Q: What does r2SCAN meta-GGA give for Li3CuS8 (Pc)?
A: The volume of the conventional unit cell is 422.4 Å³ and the number of formula units Z is 2.

Q: What does r2SCAN meta-GGA give for MgNiC2 (P4/nmm)?
A: The unit cell volume (Z = 2) is 82.17 Å³.